Calculated properties

[DFT-PBEsol] SnZnSe2 (R-3m): unit cell volume (hexagonal axes, 12 atoms) = 265.7 Å³
[DFT (LDA)] CrMoO6 (P4mm, no. 99) (remark: doubtful: it relaxed to a cell whose proportions differ from the given one's by over 8%): unit-cell volume = 102.1 Å³, number of atoms in the cell = 8, volume per atom = 12.76 Å³
[PBEsol0] Bi2AsSeS (C2/m, no. 12): volume of the unit cell = 519.0 Å³, number of formula units Z = 4
[DFT-r2SCAN] Nb2RhCu (P4/mmm, no. 123): conventional cell volume (Z = 1) = 60.60 Å³
[r2SCAN+U] AgFeO2 (C2/c): cell volume V = 197.0 Å³, number of formula units Z = 4
[vdW-DF3-opt2] Co4Al3SiGe4 (I-42m): unit cell volume = 346.0 Å³, number of atoms in the cell = 24, volume per atom = 14.42 Å³
[MACE-MPA-0 (machine-learned potential)] ZrPtGe2 (Pmn21, no. 31): unit cell volume (8 atoms) = 147.6 Å³
[DFT-r2SCAN] Cu3Ge18O32 (Pm, no. 6): unit cell volume = 530.0 Å³, number of atoms in the cell = 53, volume per atom = 10.00 Å³
[DFT-PBEsol] Nb5W3C8 (I4/mmm): volume of the unit cell (32 atoms) = 342.3 Å³
[DFT-r2SCAN] Ag12In3Sn (P4/mmm, no. 123): unit cell volume (16 atoms) = 295.5 Å³
[WC] CoPb (Pm-3m, no. 221): volume of the conventional unit cell (2 atoms) = 34.24 Å³
[DFT-PBEsol] CsRbLi2Br4 (Imm2, no. 44): conventional cell volume = 513.2 Å³, number of formula units Z = 2